Simulation summary

At the r²SCAN level, rhombohedral Cr2S3 shows a spin polarisation of a current along its best direction of 0.00 %, a largest altermagnetic splitting of 0.00 eV and a mean altermagnetic splitting of 0.000 eV.
According to r²SCAN, double perovskite CuSr2TeO6 (remark: not an altermagnet) has a spin polarisation of a current along its best direction of 0.00 %, a largest altermagnetic splitting of 0.00 eV and a mean altermagnetic splitting of 0.000 eV.